First-principles data

BaCeAg2Cl8 (P-1)
functional: r²SCAN+rVV10
volume: 26.4 Å^3/atom

Al7S10 (R32), holes
functional: HSE06+SOC
highest power factor normalised by the relaxation time at room temperature: 7.0 ×10¹⁰ W/(m K² s)
highest power factor normalised by the relaxation time at 600 K: 9.8 ×10¹⁰ W/(m K² s)
highest power factor normalised by the relaxation time at 900 K: 12 ×10¹⁰ W/(m K² s)

Mo2O2(PO4)(P2O7) (Cc)
functional: r²SCAN+U shifted to the HSE06 gap
calculated excess of the optical onset over the energy gap: 0.03 eV
threshold energy for direct absorption of 10 per micrometer: 1.62 eV
optical absorption coefficient for vertical transitions at a wavelength of 589 nm: 0.00 per μm
ideal solar cell efficiency η (thickness L = 0.5 μm, direct absorption): 10.8 %

Rb2Al2Se3S (P1)
functional: HSE06
cell parameter a: 5.967 Å
length of lattice vector b: 7.186 Å
c-axis lattice parameter: 7.186 Å
mass density: 3.200 g/cc
mean nearest-neighbour distance: 2.628 Å
min. Al–1NN distance: 2.249 Å

Bi4GeS7 (C2/m)
functional: r²SCAN
electron effective mass for density of states calculations: 0.34 m_e
hole DOS mass: 1.43 m_e
average hole effective mass (r2SCAN): 0.75 m_e
minimum CB to CB+1 separation ΔE_min around the CBM: 0.18 eV
electron effective mass in the lightest direction: 0.15 m_e
effective electron mass m_n* in the direction of largest mass: 0.81 m_e

VMnB4 (I-4m2)
functional: r²SCAN
imaginary part of the interband dielectric function at 0.5 eV: 61
imaginary part of the interband dielectric function at 0.75 eV: 49
imaginary part of the interband dielectric function at 1 eV: 39
imaginary part of the interband dielectric function at 1.25 eV: 32
imaginary part of the interband dielectric function at 1.5 eV: 28
imaginary part of the interband dielectric function at 2 eV: 23

AuSeO3 (P-1), temperature: 300 K
functional: r²SCAN+rVV10
phonon frequency below which 50% of the heat is carried for a grain size of 100 nm: 53 1/cm
phonon frequency below which 90% of the heat is carried for a grain size of 100 nm: 200 1/cm

La2CuGe6 (Amm2), (001) surface, ending in 2 Ge over 2 Ge and Cu
functional: r²SCAN
vacuum work function: 4.62 eV

Na2Ti2As2O (I4/mmm)
functional: r²SCAN
root mean square atomic displacement (O, ∥ c, 298 K): 0.127 Å
root-mean-square displacement of oxygen perpendicular to the c axis at 298 K: 0.068 Å

NiSi/Si(001) metal-semiconductor junction, with Ge segregation
functional: r²SCAN with HSE06 band edges
remark: this method failed a lab check: a barrier's change on adding atoms
n-type barrier height: 0.560 eV
p-type barrier height: 0.559 eV

Y6IrSi2 (P-62m)
functional: r²SCAN
principal component of the electric field gradient at the silicon site: 0.81 ×10²¹ V/m²
η_Q(Si): 0.00

La6Cu5Sb9 (I-4), no spin
functional: r²SCAN
formation energy: -0.83 eV atom⁻¹